First-principles data

| Formula | Symmetry | Theory | Result |
|---|---|---|---|
| intermetallic La12Cu5Bi | Immm | r²SCAN | NN Cu–Cu separation 2.59 Å; shortest La–Cu bond length 2.95 Å; shortest La–Bi bond length 3.51 Å |
| intermetallic Ti4NbPt5 | P4/mmm | r²SCAN | compression modulus 218 GPa |